Calculated properties

With PET-OMAD-S (machine-learned potential), we obtain for Al2Ni (space group P-3m1) a volume of the unit cell (3 atoms) of 40.50 Å³ and a volume per atom of 13.50 Å³.